r2SCAN+U predicts that spinel NiCr2O4 [Fd-3m] (remark: in the listed cell's axes, as a mean over any domains of the calculated Imma structure) has an elastic constant C11 of 261 GPa, an elastic constant C12 of 163 GPa, an elastic constant C13 of 163 GPa, an elastic constant C33 of 261 GPa, an elastic constant C44 of 80.0 GPa and an elastic constant C66 of 80.0 GPa. Measurements on it find a C11 of 252 GPa (spinel), a C12 of 140 GPa (spinel) and a C44 of 83.5 GPa (spinel). r2SCAN+rVV10 predicts that Nb4MoGa [P4/mcc] has a density of states within about 0.4 eV of the Fermi level of 1.005 states/eV per atom. DFT (r2SCAN) predicts that BaMg2Zn [R3m] has an absorption of a small sphere in water (400 to 700 nm) of 22 μm²/μm³ and an absorption of a small sphere in water (700 to 1350 nm) of 7.2 μm²/μm³. DFT (r2SCAN) predicts that CuAlTeS [I212121] has an electron density of states mass of 0.26 m_e, an effective density of conduction states at 300 K of 3.3e+18 per cm³, a distance to the next conduction band of 1.46 eV, a hole mass of 0.90 m_e, a hole density of states mass of 1.2 m_e and an effective density of valence states at 300 K of 3.5e+19 per cm³. hybrid DFT (HSE06) predicts that a substitutionally disordered alloy of Sc0.5La0.5VO4 [I41/amd] has a calculated band gap with spin-orbit coupling of 4.25 eV and a calculated gap bowing of 0.53 eV. r2SCAN with spin–orbit coupling predicts that HfZrTiNi2Pd2As4 [Pm] (remark: The undoped crystal's own electrons and holes change the coefficient by 10 μV/K or more up to 10²⁰ per cm³ at 300 K, up to 10²¹ at 600 K and up to 10²¹ at 900 K, and the second set's often at heavier doping and lower temperature too. Those values, of which some even have their sign reversed, hang on the overlap, and on giving electrons and holes the same relaxation time. r2SCAN can close a real gap. HSE06 gives these bands no gap) has a undoped carriers of each sign (300 K) of 1.6e+20 per cm³, a undoped carriers of each sign (600 K) of 3.2e+20 per cm³ and a undoped carriers of each sign (900 K) of 5.8e+20 per cm³. DFT (r2SCAN) gives recoil-free γ-ray resonance absorption by antimony-121 in La3Mn2Sb3O14 [R-3m] an isomer shift against InSb (Sb) of 7.84 mm/s, a quadrupole coupling (Sb) of 6.64 mm/s, a field gradient Vzz (Sb) of -15.1 ×10²¹ V/m² and a field gradient's asymmetry (Sb) of 0.01. DFT (r2SCAN) predicts that inverse spinel NiAl2O4 [P4122] (plane: (0 0 1), along: 1 0 0) has an ideal shear strength of the (001) planes along a of 29.2 GPa and a shear strain at the peak stress of 25 %. DFT (r2SCAN) predicts that MgLa2 [Cmcm] (under biaxial strain of -0.5% in the (001) plane) has a lowest optical phonon at the zone centre (negative if imaginary) of 22.89 cm⁻¹. r2SCAN+U predicts that FeIn2TiO6 [P1] has an electron density of states mass of 0.41 m_e, an effective density of conduction states at 300 K of 6.7e+18 per cm³, a distance to the next conduction band of its spin of 0.31 eV, a hole density of states mass of 34 m_e, an effective density of valence states at 300 K of 5e+21 per cm³ and a distance to the next valence band of its spin of 1.14 eV. r2SCAN with HSE06 band edges predicts that Sb incorporated on the Se sublattice in PtSnSe [Pca21] has a transition level above valence band (0/-1) of 0.01 eV and a transition level below conduction band (0/-1) of 0.64 eV. DFT (r2SCAN) gives HfNb2C3 [C2/m] (spin polarization neglected) a shear modulus of 211 GPa and a Young's modulus of 510 GPa. r2SCAN+rVV10 predicts that Bi3InTe4 [I4/mmm] has a states at Fermi level with spin-orbit coupling of 0.44 per eV per atom. DFT (r2SCAN) predicts that TaO [Pm-3m] has a density of 13.17 g/cm³, a cohesive energy of 7.56 eV/atom and a states at Fermi level of 0.266 per eV per atom. r2SCAN+rVV10 gives NaTlCl4 [I41/a] a hole mass (in the ab plane) of 3.8 m_e and a hole mass (along c) of 24 m_e. DFT (r2SCAN) predicts that Zn2Si2As3P [C2] has a highest polar longitudinal frequency of 470 cm-1.